* rhombohedral TiMo2Si2C5 (R3m), W_Ti, substituted fraction x = 1/4: BEEF-vdW (remark: doubtful: it includes the strain energy of another functional's geometry) substitution energy 1.12 eV
* hexagonal HfMnSi (P-62m): r2SCAN bulk modulus 141 GPa